CdZnS2 in #115, sulfur interstitial (S_{i}), at the defect's most favorable μ limit by r²SCAN with HSE06 band edges -> formation energy with Fermi level at valence band top (charge +2) 1.29 eV, formation energy with Fermi level at valence band top (charge +1) 0.99 eV, formation energy with Fermi level at valence band top (charge 0) 1.50 eV, formation energy with Fermi level at valence band top (charge -1) 4.31 eV, formation energy with Fermi level at valence band top (charge -2) 7.11 eV
CaFe2O4-type SrY2O4, fluorine substituting for oxygen (F_{O}), 4c site (0.49, 0.25, 0.28), most favorable growth conditions for this defect by r²SCAN with HSE06 band edges (remark: further charges may be stable) -> formation energy with Fermi level at valence band top (charge +1) -3.69 eV